DFT results

rhombohedral CaLa3Ir8 [#160]; r²SCAN; resistivity times mean free path along worst axis: 22.5 ×10⁻¹⁶ Ω m²